Calculated properties

At the HSE06 hybrid DFT level, Cs2SrCaCl6 (Fm-3m, No. 225) shows a formation energy of -2.43 eV atom⁻¹.
At the r²SCAN+U level, a substitutionally disordered alloy of Ni2Si0.5Ge0.5O4 (Fd-3m, No. 227) shows a formation energy of -1.82 eV atom⁻¹.
At the r2SCAN meta-GGA level, a (110)-oriented Mg3AuAg2 surface (P4/mmm, No. 123) (d_slab = 9.3 Å) shows a theoretical bandgap energy of 0.00 eV.
At the r2SCAN meta-GGA level, Ni6Pt5Ga (Immm, No. 71) shows a size of the spin moment per nickel atom with spin-orbit interaction included of 0.83 μ_B and a total spin moment M_spin with spin–orbit coupling (SOC) of 6.06 μB per formula unit.
At the r2SCAN meta-GGA level, BaSr8Au4 (C2/m) shows an orbital-resolved DOS at E_F for Ba 5d (eV⁻¹ per Ba atom) of 1.27, an orbital-resolved DOS at E_F for Sr 4d (eV⁻¹ per Sr atom) of 0.56 and an orbital-resolved DOS at E_F for Au 5d (eV⁻¹ per Au atom) of 0.021.
According to r2SCAN meta-GGA, tin-119 Mössbauer spectra of InGa2Sn (Cmcm, No. 63) has an isomeric shift of Sn referred to CaSnO3 or SnO2 of 2.46 mm/s, a QS(Sn) of 0.23 mm/s, a V_zz at the Sn nucleus of -2.55 ×10²¹ V/m² and a Sn quadrupolar asymmetry parameter η_Q of 0.64.
At the r2SCAN meta-GGA level, a (100)-oriented ordered CoGa0.5Al0.5 surface (Fm-3m, No. 225) (terminated by GaAl over 2 Co and, on the other side, terminated by 2 Co over GaAl) shows a mean E_surf of 2.57 J/m2 and an isotropic part of the mean tensile surface stress of 2.8 N/m.
According to r2SCAN meta-GGA, Sr2Cu3O5 (Cmmm, No. 65) has an elastic compliance S11 at 0 K of 4.92 1/TPa, an elastic compliance S22 at 0 K of 4.78 1/TPa, an elastic compliance S33 at 0 K of 7.88 1/TPa, an elastic compliance S12 at 0 K of -2.29 1/TPa, an elastic compliance S13 at 0 K of -0.61 1/TPa and an elastic compliance S23 at 0 K of -0.91 1/TPa.